Q: What does r²SCAN with HSE06 band edges give for a N atom occupying an O lattice site in In4Sc2O9 (space group P-3c1) (12g site at (0.04, 0.36, 0.92)) (remark: further charges may be stable)?
A: The PL band width W(300 K) for hole capture by the -1 state is 0.58 eV.

Task: estimate the r2SCAN result for Ta3PdAl2C (space group Fd-3m).
Answer: atomic volume 14.5 Å3/atom

Q: What does r²SCAN+U give for Ba2Mn2TiSi2O13P (space group P-1)?
A: The μ_0M is 0.38 T.

Q: What does r2SCAN give for HfZnAl (space group Imma)?
A: The average vacancy-set energy is 2.07 eV.

Q: What does WC give for Co3Ta (space group R-3m)?
A: The power reflection coefficient at 589 nm is 62.81 %, the index of refraction n for 589 nm light is 5.356, the Im(ñ) at 589 nm is 4.149, the index of refraction n for 193 nm light is 1.258 and the Im(ñ) at 193 nm is 2.643.

Task: estimate the r2SCAN result for Al2Ag4Ca3 (space group C2/m).
Answer: average Ca Bader charge 1.39 e, average Ag Bader charge -1.33 e and average Al Bader charge 0.57 e

Task: estimate the PBEsol result for AlW4MgC2 (space group P-6m2).
Answer: calculated energy gap 0.00 eV

Q: What does r²SCAN+rVV10 give for a random alloy of Ge0.938Fe0.062Se2 (space group I-42d)?
A: The average magnitude of the local Fe spin moment (atomic spheres) is 3.20 μB.

Q: What does r²SCAN+rVV10 give for N2H7PO4 (space group P212121)?
A: The distance between the nearest nitrogen and hydrogen atoms is 1.02 Å, the distance between the nearest oxygen and hydrogen atoms is 1.02 Å and the distance between the nearest phosphorus and oxygen atoms is 1.52 Å.

Q: What does r²SCAN+rVV10 give for Sn2Hg3Rb2S8 (space group P21/c)?
A: The average volume of rubidium atoms by Bader partitioning is 28.0 Å^3, the average volume of mercury atoms by Bader partitioning is 25.8 Å^3, the average volume of tin atoms by Bader partitioning is 18.3 Å^3 and the average volume of sulfur atoms by Bader partitioning is 32.4 Å^3.

Q: What does r2SCAN give for InMg (space group R-3m)?
A: The Re(ε) at 633 nm is -9.2 and the ε_2 at 633 nm is 19.

Q: What does r2SCAN give for Ga4ZnAg (space group P2/c)?
A: The atomic volume is 17.3 Å3/atom.